Calculated properties

tetragonal Fe$_3$Ni$_2$Cu$_3$ in P4mm, No. 99, double counting: fixed, bands: pbesol, kelvin: 600
functional: PBEsol+DMFT at 600 K with a fixed double counting, paramagnetic
paramagnetic DMFT band gap: 0.0 eV
maximum single-axis long-lived local moment of the paramagnetic phase from DMFT: 2.45 μB
largest equal-time local moment along one axis in DMFT: 2.67 μB

columbite-type magnesium metavanadate, oxygen-site nitrogen, site 8d at 0.25 0.36 0.4, in the growth that favours it most
functional: r2SCAN with HSE06 band edges
remark: further charges may be stable
defect formation energy E^f for a mid-gap Fermi level: 4.01 eV